Simulation summary

crystal & space group & case & method & remark & result \\
\hline
ScCo$_{4}$Sn$_{2}$Ge$_{4}$ & I$\bar{4}$2m & (001)-oriented surface, film 12.4 angstroms in thickness & r2SCAN+rVV10 & - & density of states within about 0.2 eV of the Fermi energy 0.557 states/eV per atom \\
HfNi$_{2}$Ga on an In$_{2}$AsP(001) substrate & - & - & r2SCAN with HSE06 band edges & this method failed its lab check & n-type barrier height -0.15 eV; p-type barrier height 0.90 eV \\
PbSb2O6-type CaSb$_{2}$O$_{6}$ & - & recoil-free γ-ray resonance absorption by antimony-121 & r²SCAN & - & chemical isomer shift of antimony with respect to InSb 8.04 mm/s; antimony nuclear quadrupole coupling e²Qq -2.15 mm/s; electric field gradient (EFG) V$_{zz}$ at antimony nuclei 4.90 ×10²¹ V/m²; asymmetry parameter of the electric field gradient at Sb 0.00 \\
O3-NaTiS$_{2}$ & R$\bar{3}$m & - & r²SCAN & - & elastic stiffness constant C$_{11}$ 137 GPa; elastic stiffness constant C$_{12}$ 31.6 GPa; elastic stiffness constant C$_{13}$ 33.9 GPa; elastic stiffness constant C$_{33}$ 106 GPa; elastic stiffness constant C$_{44}$ 39.7 GPa; elastic stiffness constant C$_{14}$ 12.6 GPa \\
Co3Ge & Fm-3m & - & GGA-PBEsol & - & calculated bandgap energy 0.00 eV \\
C5H16Cl2MgO9P2 & P-1 & - & r2SCAN+rVV10 & - & elastic stiffness constant C$_{11}$ 34.6 GPa; elastic stiffness constant C$_{12}$ 10.9 GPa; elastic stiffness constant C$_{13}$ 8.3 GPa; elastic stiffness constant C$_{22}$ 39.2 GPa; elastic stiffness constant C$_{23}$ 12.4 GPa; elastic stiffness constant C$_{33}$ 19.4 GPa \\
Sc$_{3}$MgRh$_{2}$ & P4/mmm & - & r²SCAN & - & Fermi-level density of states 0.50 per eV per atom \\
LaEuCuS$_{3}$ & Pnma & - & r²SCAN & - & calculated minimum direct band gap 0.10 eV \\
cubic double perovskite Ba$_{2}$MgWO$_{6}$ & - & (110)-oriented surface & r²SCAN & - & specific surface energy 1.16 J/m^2 \\
single-layer gallium(II) sulfide supported on tungsten(100) & - & - & r2SCAN+rVV10 & the sheet didn't stay whole & unrelaxed work of separation W$_{sep}$ 4.643 J/m^2; interface distance d 1.845 angstrom; work function Φ of the contact 4.219 eV; shift of the vacuum level caused by the 2D overlayer 0.915 eV \\
Sn$_{4}$As$_{3}$Se & Cmmm & - & r2SCAN+rVV10 & - & density of states at the Fermi level with spin-orbit coupling 0.36 per eV per atom \\
HfZrNi2Cu2In2 & P-4m2 & - & r²SCAN & - & dip position in the reflection spectrum 500 nm; reflectance at the dip 39 % \\
Zr$_{2}$RuPtSb$_{2}$ & I$\bar{4}$2d & temperature: 300 K & r²SCAN & - & upper cut-off frequency enclosing 50% of the integrated spectral thermal conductivity κ(ω) 61 cm⁻¹; upper cut-off frequency enclosing 90% of the integrated spectral thermal conductivity κ(ω) 146 cm⁻¹ \\
C3H7ClFN & P21/c & - & r2SCAN+rVV10 & - & E_above_hull 226 meV/atom; cohesive energy per atom 3.98 eV/atom; density 1.61 g/cm3 \\
PtCdF$_{6}$ & R$\bar{3}$ & - & HSE06 & - & calculated minimum vertical band gap 4.454 eV \\
La$_{3}$AlVS$_{7}$ & P6$_{3}$ & - & r2SCAN shifted to the HSE06 gap & - & calculated blueshift of the absorption onset from the bandgap 0.30 eV; lowest photon energy with direct absorption coefficient α$_{dir}$ ≥ 10 μm⁻¹ 3.31 eV; α$_{direct}$ at λ = 589 nm 0.00 per μm; ideal solar cell efficiency for a 0.5 μm thick absorber with direct absorption only 7.0 % \\
Na$_{2}$UO$_{2}$Se$_{2}$ & C2/m & - & r²SCAN & - & sodium phonon band centre 128 cm⁻¹; uranium phonon band centre 133 cm⁻¹; oxygen phonon band centre 395 cm⁻¹; selenium phonon band centre 122 cm⁻¹ \\
SrYAgTe$_{3}$ & P2$_{1}$/m & - & r2SCAN+rVV10 & - & calculated bandgap energy 0.87 eV \\
AgCrHfS4 & Imma & - & r²SCAN & - & electric field gradient (EFG) V$_{zz}$ at hafnium nuclei -10.1 ×10²¹ V/m²; asymmetry parameter of the electric field gradient at Hf 0.35; absolute value of eQV_zz/h at the hafnium nucleus 821 MHz; highest NQR transition frequency for Hf 174 MHz \\
amorphous Fe67P23Co10 & - & - & r²SCAN & a learned potential made the glass & density 7.181 g/cm3; average CN 12.225; avg. bond length 2.548 angstrom; formation energy -0.141 eV/atom \\
MnCo$_{3}$ & I4/mmm & (100)-oriented surface, film 5.2 angstroms in thickness & HSE06 & - & net spin moment 2.43 μB/atom \\
Sc4AsSe3 & I4/mmm & - & r²SCAN & - & Sc 3d electron count per atom (filled states) 1.9; occupied Sc 3d band center relative to the Fermi level -3.32 eV; As 4s electron count per atom (filled states) 1.6; occupied As 4s band center relative to the Fermi level -11.86 eV; As 4p electron count per atom (filled states) 4.1; occupied As 4p band center relative to the Fermi level -3.63 eV \\
K$_{2}$CuAs & Cmcm & - & r2SCAN+rVV10 & - & electron density-of-states effective mass 0.50 m_e; N$_{C}$ (300 K) 8.9e+18 per cm³; ΔE to next CB 0.22 eV; hole eff. mass 2.8 m_e; m$_{h}$* (DOS) 2.5 m_e; valence band effective density of states N$_{v}$ at 300 K 1e+20 per cm³ \\
alpha-RuP$_{4}$ & P2$_{1}$/c & CB electrons & r2SCAN+SOC & The undoped crystal's own electrons and holes change the coefficient by 10 μV/K or more up to 10¹⁹ per cm³ at 900 K, and the second set's often at heavier doping and lower temperature too. Those values hang on the gap, and on giving electrons and holes the same relaxation time. r2SCAN usually makes a gap too narrow. HSE06 gives these bands a gap of 1.49 eV & Seebeck coefficient S at T = 900 K and doping concentration 1e+18 cm⁻³ -149 uV/K; Seebeck coefficient S at T = 900 K and doping concentration 1e+19 cm⁻³ -546 uV/K; Seebeck coefficient S at T = 900 K and doping concentration 1e+20 cm⁻³ -385 uV/K; Seebeck coefficient S at T = 900 K and doping concentration 1e+21 cm⁻³ -192 uV/K \\